Calculated properties

[hybrid DFT (HSE06)] orthorhombic Cd2O4C [Pnma, no. 62]: computed least direct gap = 3.16 eV, computed band gap with spin-orbit coupling = 3.16 eV